We ran r2SCAN+U, at the ground state's structure on LiGd<sub>2</sub>SiB<sub>3</sub>O<sub>10</sub> [P-1] and found that its estimated energy separation from the Ce³⁺ 5d state to the conduction band minimum is 0.66 eV.